Q: What does GGA-PBEsol give for Cu3ScGa2O6 (C2/m)?
A: The K$_{0}$ is 158 GPa.

Task: estimate the rev-vdW-DF2 result for boron nitride (BN) (P-6m2) (+1.5% isotropic strain within the (0001) plane).
Answer: K$_{0}$ 121 GPa
Measurements on unstrained BN (zinc blende, F-43m) find a bulk modulus of 400 GPa (300 K, adiabatic, derived from elastic constants).